First-principles data

Within r2SCAN+rVV10, TlAlSi2P4 in P-42m, #111 is found to have a conventional cell volume (Z = 1) of 217.5 Å³.